1. monoclinic Li₇AlNb₂O₁₀ (P2/c): DFT (r2SCAN) net moment 0.00 μB/formula unit
2. tetragonal europium hydride chloride (P4/nmm): MVS net moment 7.00 μB/formula unit
3. monoclinic LaBiS₃ (P2₁/m): HSE06+D3 net moment 0.00 μB/formula unit
4. antiperovskite Nd₃AlN: r²SCAN+rVV10 (remark: 4f moments left out) net moment 0.00 μB/formula unit
5. monoclinic Sc₅SiSe₅ (C2/m): DFT (r2SCAN) net moment 0.00 μB/formula unit
6. orthorhombic Li₂MnH₅ (Pmn2₁): DFT (r2SCAN) net moment 0.00 μB/formula unit
7. K3PO4 (Pmn21): DFT (PBE) net moment 0.00 μB/formula unit
8. rhombohedral C₃H₃O₃N₃ (R32): optB86b-vdW net moment 0.00 μB/formula unit
9. cubic HfFeCu₄ (F4̄3m): mBEEF (remark: another spin order may be lower) net moment 2.60 μB/formula unit
10. orthorhombic HfIBr (Pnma): r²SCAN+rVV10 net moment 0.00 μB/formula unit
11. trigonal RuAgCu₂ (P3m1): DFT (r2SCAN) (remark: doubtful; another spin order may be lower) net moment 1.13 μB/formula unit
12. hexagonal Gd₅Si₃ (P6₃/mcm): DFT (PBEsol) net moment 37.26 μB/formula unit
13. Sc2TiAg3C2 (R-3m): DFT (r2SCAN) net moment 0.00 μB/formula unit
14. Ca4OF6 (P42/nmc): DFT (r2SCAN) net moment 0.00 μB/formula unit
15. hexagonal IrCo₃ (P6̄m2): DFT (PBEsol) net moment 5.30 μB/formula unit
16. LiLa4NiO8 (Cmmm): PBE+U (remark: other calculations of this phase find no net moment) net moment 0.99 μB/formula unit
17. monoclinic AcBO₃ (P2₁/m): DFT (r2SCAN) net moment 0.00 μB/formula unit
18. triclinic FeVMoO₇ (P1̄): PBE+U net moment 0.00 μB/formula unit
19. triclinic V₃Se₄ (P1̄): DFT-LDA net moment 0.00 μB/formula unit
20. rhombohedral CsHgAl₂Cl₈ (R3̄): r²SCAN+rVV10 net moment 1.00 μB/formula unit
21. YGaI (P-3m1): r²SCAN+rVV10 net moment 0.00 μB/formula unit
22. Y2Al3Si2 (C2/m): DFT (PBE) net moment 0.00 μB/formula unit
23. rhombohedral Sc₁₂V₈C₁₉ (R3̄m): DFT-LDA net moment 0.00 μB/formula unit
24. B19 TiAu (Pmma): DFT-LDA net moment 0.23 μB/formula unit
25. monoclinic TbLu₃Br₆ (C2/m): r²SCAN+rVV10 (remark: 4f moments left out) net moment 0.00 μB/formula unit
26. orthorhombic Co₂PtPd (Pmmm): DFT-LDA (remark: another spin order may be lower) net moment 4.26 μB/formula unit
27. spinel cadmium manganite: DFT (r2SCAN) net moment 0.00 μB/formula unit
28. SrSiO3 (P-1): r²SCAN+rVV10 net moment 0.00 μB/formula unit
29. beta-tin(II) fluoride: vdW-DF-cx net moment 0.00 μB/formula unit
30. ScZrP2 (P4/nmm): r²SCAN+rVV10 net moment 0.00 μB/formula unit
31. Zr15Ge6C10 (P-3m1): DFT (r2SCAN) net moment 0.00 μB/formula unit
32. cubic AuSb (Fm3̄m): r²SCAN+rVV10 net moment 0.00 μB/formula unit